First-principles data

| Formula | Symmetry | Case | Method | Remark | Result | experiment |
|---|---|---|---|---|---|---|
| Tl2PbNiF6 | Pmmn, #59 | - | r²SCAN+U | - | Ni–F nearest-neighbor distance 1.99 angstrom; Pb–F nearest-neighbor distance 2.42 angstrom; Tl–F nearest-neighbor distance 2.74 angstrom | - |
| CuPt-ordered Ga2AsP | R3m | Ga vacancy, site 3a at 0 0 0 | r²SCAN with HSE06 band edges | further charges may be stable | number of unpaired electrons per defect of charge +3 0.00; number of unpaired electrons per defect of charge -1 0.00; number of unpaired electrons per defect of charge -2 1; number of unpaired electrons per defect of charge -3 0.00 | - |
| AgCuZn2Au2Si2Te8 | P-4, #81 | temperature: 600, bands: hse06, carriers: holes, doping: 19 | AMSET without the carriers' screening of phonons (r²SCAN's bands fitted to HSE06's, with spin-orbit coupling) | - | Seebeck coefficient calculated with AMSET at 600 K and a hole concentration of 10¹⁹ cm⁻³ 340 μV/K; peak thermoelectric power factor (PF) for holes calculated with AMSET at 600 K 19.0 μW/(cm K²); maximum p-type power factor along the best axis at 600 K from AMSET 19.7 μW/(cm K²); thermoelectric power factor (PF) anisotropy ratio, best/worst axis, with hole doping optimized for the best axis (AMSET, T = 600 K) 1.1; p-type zT_max at 600 K for an assumed κ_lat 0.70 | - |
| V2Mo3 | R-3m, #166 | - | r²SCAN | - | K0 243 GPa | - |
| MgCo4Ge6 | I-42m, #121 | - | r²SCAN | - | Im ε_inter at ħω = 3 eV 18; Im ε_inter at ħω = 5 eV 14 | - |
| AgBi2Se3Cl | P21/m, #11 | vanadium on the Bi site, 2e (0.53, 0.25, 0.34) | r²SCAN+rVV10 with HSE06 band edges | - | zero-phonon line for electron capture in charge state +1 0.62 eV; Franck–Condon shift for electron capture at charge +1 0.43 eV; avg. phonon energy (e⁻ capture at q = +1) 23 meV; lower-bound Huang-Rhys factor for capture of an electron by the defect with charge +1 18.8; classical NMP barrier (e⁻ capture, initial charge state +1) 0.02 eV | - |
| Ba(ClO3)2·H2O | C2/c, #15 | - | r²SCAN | - | distance to the convex hull 97 meV per atom; crystal binding energy relative to isolated atoms 3.35 eV atom⁻¹; volumetric mass density 3.25 g/cm3 | density = 3.18 g/cm³ (monoclinic) |
| Fr2AsOF5 | I4mm, #107 | - | PBEsol | doubtful: the cell isn't fully relaxed | harmonic average of the effective mass of holes over crystal directions 2.500 m0; Hill shear modulus 5.76 GPa; E_VRH 15.58 GPa; elastic constant C11 25.10 GPa; elastic constant C12 13.48 GPa | - |
| Be2GeSiAs4 | I-4, #82 | Be vacancy defect, Wyck. 2a, frac. coords. 0 0 0, most defect-favoring growth limit | r²SCAN with HSE06 band edges | further charges may be stable | defect formation energy ΔHD,q (q = +2, EF = EV) 2.73 eV; defect formation energy ΔHD,q (q = -1, EF = EV) 2.37 eV; defect formation energy ΔHD,q (q = -2, EF = EV) 3.09 eV | - |
| Ba4SeS3 | Cmmm | self-trapped electron | r²SCAN+rVV10 | no self-trapped carrier was found | energy gain of the trapped state over the delocalized state 0.00 eV | - |
| HfCuAg | P4/nmm | - | r²SCAN | - | n(Hf 5d) per atom summed over filled states 3.3; Hf 5d-band center vs. EF (occupied states) -2.72 eV; n(Cu 3d) per atom summed over filled states 9.6; Cu 3d-band center vs. EF (occupied states) -3.93 eV; n(Ag 4d) per atom summed over filled states 9.7; Ag 4d-band center vs. EF (occupied states) -5.84 eV | - |
| half-Heusler HfRhSb | F-43m | - | r²SCAN with spin–orbit coupling | The undoped crystal's own electrons and holes change the coefficient by 10 μV/K or more up to 10¹⁸ per cm³ at 900 K, and the second set's often at heavier doping and lower temperature too. Those values hang on the gap, and on giving electrons and holes the same relaxation time. HSE06 gives these bands a gap of 1.44 eV | intrinsic thermopower at 600 K with a scattering rate proportional to the density of states 774 μV/K; intrinsic thermopower at 900 K with a scattering rate proportional to the density of states 502 μV/K | - |
| SrInF5 | C2/c | - | r²SCAN | - | rms displacement u_rms of F along [100] at T = 298 K 0.169 angstrom; b-axis RMS displacement of F at 298 K 0.166 angstrom; √⟨u_c²⟩ of F at 298 K 0.175 angstrom | - |
| LaAgSeTe (11-20) | R-3m, #166 | 4.7-Å-thick slab | HISS | - | surface ionization energy 5.68 eV | - |
| Y6C3Se2S | C2/m, #12 | at p = 4.5 GPa | MACE-MPA-0 (machine-learned potential) | - | lowest zone-center optical phonon frequency (negative if imaginary) 117.8 1/cm | - |
| Ba2LaTaO6 | R-3 | - | r²SCAN+D3(BJ)-ATM | - | static dielectric constant 42.6 | Ba2LaTaO6 (phase not stated): static permittivity = 37.1 (ceramic, microwave frequency) |
| BaMnTeO6 | P312 | at 600 K | r²SCAN+U | - | phononic part of the thermal conductivity for heat flow along the crystallographic a axis 4.8 W/(m·K); κ_lat (b axis) 4.8 W/(m·K); lattice part of the thermal conductivity along c 2.3 W/(m·K) | - |
| NpBr3 | P63/m | - | r²SCAN-L | - | maximum spin magnetic moment on a single atom 3.960 μB | - |
| Ag8Cd3Zn12Ga8SnS32 | P1, #1 | - | HSEsol | - | formation energy per atom -0.75 eV atom⁻¹ | - |
| Y2PdPt | Pmc21, #26 | - | r²SCAN | - | 450 nm reflectance 48 %; 550 nm reflectance 44 %; 633 nm reflectance 49 %; 650 nm reflectance 50 % | - |
| Fe2NiPt8 | C2/m | - | r²SCAN with spin–orbit coupling | - | spin magnetisation 0.75 T | - |
| MnGeS3 | P21/c, #14 | - | r²SCAN+rVV10 shifted to the HSE06 gap | - | RI (long-wavelength limit) 2.28; optical permittivity ε_opt 5.22; real part of the complex refractive index at 589 nm 2.40; zero-frequency electronic birefringence Δn(0) 0.042; birefringence Δn at 589 nm 0.032; Abbe's number 14 | - |
| LaPt2Ge2 | P21/c | (001) surface, ending in Ge over LaPtGe | r²SCAN | - | work function Φ 4.12 eV | - |
| Rb2CaH4(001) [I4/mmm] grown on CuGaS2(110) [I-42d] | - | - | r²SCAN+rVV10 | - | W_sep 0.452 J/m²; shortest distance across the interface 1.58 angstrom; dipole-induced potential shift at the interface -1.60 eV | - |